First-principles data

DFT-r2SCAN gives hexagonal Hf4AlC2S (P-6m2) a shear modulus of 124 GPa, a Young's modulus of 296 GPa, a Poisson ratio of 0.19, a density of 10.5 g/cm³, a hydrostatic bulk modulus of 159 GPa and a universal anisotropy index of 0.02.
DFT-r2SCAN predicts that monoclinic CaPd3P2 (C2/m) has a shear modulus of 44.5 GPa, a Young's modulus of 119 GPa, a Poisson ratio of 0.34, a density of 7.04 g/cm³, a hydrostatic bulk modulus of 121 GPa and a universal anisotropy index of 0.35.
DFT-r2SCAN gives orthorhombic CaNiPt (Imma) a shear modulus of 55.7 GPa, a Young's modulus of 146 GPa, a Poisson ratio of 0.31, a density of 9.69 g/cm³, a hydrostatic bulk modulus of 126 GPa and a universal anisotropy index of 0.20.
DFT-r2SCAN gives hexagonal La2O2S (P63/mmc) a shear modulus of 48.6 GPa, a Young's modulus of 126 GPa, a Poisson ratio of 0.30, a density of 5.68 g/cm³, a hydrostatic bulk modulus of 104 GPa and a universal anisotropy index of 0.06. In experiments on La2O2S (P-3m1), the density is 5730 kg/m³.
DFT-r2SCAN predicts that trigonal VMo3Ga2C2 (P3m1) has a shear modulus of 109 GPa, a Young's modulus of 277 GPa, a Poisson ratio of 0.27, a density of 8.10 g/cm³, a hydrostatic bulk modulus of 195 GPa and a universal anisotropy index of 0.53.
DFT-r2SCAN gives Hf3VMn8 (P3m1) a shear modulus of 91.7 GPa, a Young's modulus of 204 GPa, a Poisson ratio of 0.11, a density of 9.20 g/cm³, a hydrostatic bulk modulus of 88.0 GPa and a universal anisotropy index of 0.03.
DFT-r2SCAN gives orthorhombic Sc5Rh2In4 (Pbam) a shear modulus of 48 GPa and a Young's modulus of 123 GPa.
DFT-r2SCAN predicts that tetragonal Y3Zn2 (P4/mmm) has a shear modulus of 32.3 GPa, a Young's modulus of 81.1 GPa, a Poisson ratio of 0.26, a density of 5.30 g/cm³, a hydrostatic bulk modulus of 55.6 GPa and a universal anisotropy index of 0.33.
DFT-r2SCAN gives monoclinic Rh4PdPt3 (C2/m) a shear modulus of 107 GPa, a Young's modulus of 282 GPa, a Poisson ratio of 0.31, a density of 15.8 g/cm³, a hydrostatic bulk modulus of 253 GPa and a universal anisotropy index of 0.32.
DFT-r2SCAN predicts that tetragonal ZrPd4In3 (P4/mmm) has a shear modulus of 39.9 GPa, a Young's modulus of 109 GPa, a Poisson ratio of 0.37, a density of 10.1 g/cm³, a hydrostatic bulk modulus of 137 GPa and a universal anisotropy index of 1.6.
DFT-r2SCAN predicts that monoclinic Ni5Ge (C2/m) has a shear modulus of 82.0 GPa, a Young's modulus of 218 GPa, a Poisson ratio of 0.33, a density of 9.33 g/cm³, a hydrostatic bulk modulus of 211 GPa and a universal anisotropy index of 1.1.
DFT-r2SCAN gives LaPt4Zn6 (P-6m2) a shear modulus of 31.8 GPa, a Young's modulus of 88.4 GPa, a Poisson ratio of 0.39, a density of 11.7 g/cm³, a hydrostatic bulk modulus of 134 GPa and a universal anisotropy index of 0.07.